| Crystal | Symmetry | Method | Result |
|---|---|---|---|
| LiMgMnIn12Ga2As16 | C2 | r²SCAN+rVV10 | total magnetic moment per formula unit 4.01 μB |
| fluorite-type radium difluoride | - | HSE06 | net magnetic moment per formula unit 0.00 μB |
| Ba4Re6O19 | I23 | r2SCAN | net moment 0.00 μB/formula unit |
| sodium beryllate | Ibam | r2SCAN | total magnetic moment 0.00 μB per formula unit |